Computed values

When BaBi2O6 in P-31m is calculated with r²SCAN+D4, the unit cell volume is 155.6 Å³ and the number of atoms in the cell is 9. When Ni2GaAl in P4/mmm is calculated with DFT-PBEsol, the unit cell volume (4 atoms) is 47.12 Å³.